As2 Ba2 Mn1 O2 Zn2 (space group I4/mmm, tetragonal)
functional: r²SCAN+SOC
magnetocrystalline anisotropy constant: -0.12 MJ/m³
magnetic anisotropy ΔE: -0.13 meV per magnetic atom

amorphous Ta48Hf40Si12 oxide
functional: r²SCAN+rVV10
remark: a learned potential made the glass; this method failed its lab check; its conductivities tend to be low
Allen–Feldman κ at 100 K: 0.339 W/mK
Allen–Feldman κ at 150 K: 0.456 W/mK
Allen–Feldman κ at 200 K: 0.544 W/mK
Allen–Feldman κ at 250 K: 0.610 W/mK
Allen–Feldman κ at 400 K: 0.726 W/mK
Allen–Feldman κ at 500 K: 0.765 W/mK

Co1 Fe1 Ga1 In2 O7 (space group P63mc, hexagonal)
functional: r²SCAN+U
enthalpy of formation: -1.82 eV/atom

Ba1 O3 Sn2 (space group C2/c, monoclinic)
functional: DFT-r2SCAN
C46: -1.6 GPa

Ca3 Cd2 Ga1 (space group P-3m1, trigonal)
functional: DFT-r2SCAN
Drude plasma frequency: 5.32 eV
root-mean-square Fermi velocity: 7.50 ×10⁵ m/s
interconnect figure of merit ρλ: 14.0 ×10⁻¹⁶ Ω m²
lowest free-carrier plasma energy: 5.31 eV
ω_p,max: 5.33 eV
ρ_0λ along the best axis: 13.8 ×10⁻¹⁶ Ω m²

Al2 Ga1 Pd4 Y1 (space group R-3m, rhombohedral)
functional: DFT-r2SCAN
principal component of the electric field gradient at the yttrium site: -2.34 ×10²¹ V/m²
quadrupole asymmetry parameter for yttrium: 0.00
principal component of the electric field gradient at the gallium site: -0.24 ×10²¹ V/m²
quadrupole asymmetry parameter for gallium: 0.00
abs(C_Q) for Ga: 0.997 MHz
max. NQR freq. (Ga): 0.498 MHz

SrMg2Sb2(10-11)/ScAlN2(100) [wurtzite (11-20)] heterojunction
functional: r²SCAN+rVV10 with HSE06 band edges
band offset VBM(SrMg2Sb2) − VBM(ScAlN2): 0.656 eV
band offset CBM(SrMg2Sb2) − CBM(ScAlN2): -2.26 eV

Ba4Ta2O9(10-12)/ScPO4(100) heterojunction
functional: r²SCAN+rVV10 with HSE06 band edges
band offset VBM(Ba4Ta2O9) − VBM(ScPO4): 2.42 eV
band offset CBM(Ba4Ta2O9) − CBM(ScPO4): 1.31 eV

As2 N1 P1 Sr6 (space group P21/c, monoclinic)
functional: r²SCAN+rVV10
cell volume per atom: 29.8 Å³ per atom

Ta3Ge (space group P42/n), (100) surface, ending in Ta over Ge and Ta
functional: DFT-r2SCAN
work function Φ: 4.05 eV

Nb1 Ru1 Te2 (space group P21/c, monoclinic)
functional: r²SCAN+rVV10
⟨q_Bader⟩(Ru): -0.48 e
⟨q_Bader⟩(Nb): 1.19 e
⟨q_Bader⟩(Te): -0.35 e

La5 O13 Si3 (space group P63/m, hexagonal)
functional: DFT-r2SCAN
m_h* along c: 2.2 m₀

In2 Sn1 Ti5 (space group I4/mmm, tetragonal)
functional: DFT-r2SCAN
DOS at the Fermi level (SOC included): 0.61 per eV per atom

SnSi5 (space group Imm2)
functional: LAK
reciprocal of the direction-averaged inverse hole effective mass: 0.217 m₀

Mg6Sn2Ge (space group Immm)
functional: DFT-r2SCAN
C44: 42.4 GPa
C55: 35.9 GPa
C66: 40.8 GPa

Ag1 Eu1 F1 Se1 (space group P4/nmm, tetragonal)
functional: DFT-r2SCAN
opaque-surface solar absorptance α_sol: 80 %
visible light transmittance of a 10 nm film: 81 %
hyperbolic spectral bandwidth Δ(ħω): 0.00 eV
mean imaginary dielectric constant ε₂ due to interband transitions at wavelengths of 800 to 2500 nm: 3.1